DFT results

When cubic V6SiAs (space group No. 200) is calculated with DFT-r2SCAN, the volume of the conventional unit cell (Z = 1) is 103.4 Å³.
When rhombohedral Pb2SBr2 (space group No. 166) is calculated with BEEF-vdW, the conventional cell volume (hexagonal axes) is 514.9 Å³ and the number of atoms in the cell is 15.
When orthorhombic MoRuSi (space group No. 62) is calculated with DFT-r2SCAN, the cell volume V is 167.2 Å³ and the number of atoms in the cell is 12.
When tetragonal Mo2N (dimolybdenum nitride) (space group No. 136) is calculated with DFT-r2SCAN, the volume of the conventional unit cell (Z = 2) is 74.46 Å³.
When rhombohedral Ca4Ga2As2S3 (space group No. 166) is calculated with DFT-r2SCAN, the cell volume (hexagonal axes, 33 atoms) is 759.0 Å³ and the volume per atom is 23.00 Å³.
When Nb2V4O9 (space group Cc) is calculated with DFT-HSE06, the volume of the conventional unit cell (60 atoms) is 650.4 Å³ and the volume per atom is 10.84 Å³.
We ran DFT-PBEsol on orthorhombic K3AuGe4 (space group No. 59) and found that its unit cell volume (16 atoms) is 474.4 Å³.
When cubic AcPdBi (space group No. 216) is calculated with r2SCAN+rVV10, the volume of the unit cell is 354.4 Å³ and the number of atoms in the cell is 12.
When tetragonal SrSnN2 (space group No. 122) is calculated with r2SCAN+rVV10, the unit cell volume is 267.8 Å³, the number of formula units Z is 4 and the volume per atom is 16.74 Å³.
We ran r2SCAN+rVV10 on orthorhombic Ca3Cu2O5 (space group No. 71) and found that its unit cell volume (Z = 2) is 239.0 Å³.
We ran MACE-MPA-0 (machine-learned potential) on monoclinic Ir2Cu (space group No. 10) and found that its cell volume (6 atoms) is 82.31 Å³.
When orthorhombic CaY2H6 (space group No. 71) is calculated with DFT-PBE, the volume of the unit cell is 218.9 Å³, the number of formula units Z is 2 and the volume per atom is 12.16 Å³.
When orthorhombic CaAg5In2 (space group No. 71) is calculated with DFT-r2SCAN, the conventional cell volume is 347.8 Å³ and the number of atoms in the cell is 16.
When tetragonal Al4AsSb3 (space group No. 121) is calculated with DFT (LDA), the unit-cell volume is 428.0 Å³ and the number of formula units Z is 2.
We ran DFT (LDA) on trigonal HfSSe (space group No. 156) and found that its unit-cell volume (3 atoms) is 66.10 Å³ and its volume per atom is 22.03 Å³.
We ran PET-OMat-S (machine-learned potential) on tetragonal HfZr3Au6In6 (space group No. 121) and found that its unit cell volume is 654.9 Å³ and its number of formula units Z is 2.
When triclinic CeHf3O8 (space group No. 1) is calculated with DFT-r2SCAN, the cell volume V (Z = 1) is 141.6 Å³.
We ran r2SCAN+rVV10 on rhombohedral V2WRe2 (space group No. 166) and found that its unit cell volume (hexagonal axes, 15 atoms) is 212.5 Å³.
We ran r2SCAN+rVV10 on tetragonal HfZrZnIn (space group No. 139) and found that its unit-cell volume (16 atoms) is 313.0 Å³.
We ran HSEsol on triclinic Mg8Cd7SnTe4Se12 (space group No. 1) and found that its conventional cell volume (Z = 1) is 915.5 Å³ and its volume per atom is 28.61 Å³.
We ran DFT-r2SCAN on trigonal PtTi2O6 (space group No. 162) and found that its unit cell volume (Z = 1) is 92.43 Å³.
We ran optB88-vdW on L12 PdAu3 (space group Pm-3m) and found that its volume of the conventional unit cell is 69.08 Å³ and its number of formula units Z is 1.
We ran DFT-PBEsol on MnP-type palladium monosilicide (space group No. 62) and found that its volume of the conventional unit cell is 116.3 Å³ and its number of atoms in the cell is 8.
We ran r2SCAN+rVV10 on tetragonal ordered Mg0.5Hg0.5Se (space group No. 122) and found that its unit cell volume (16 atoms) is 438.9 Å³.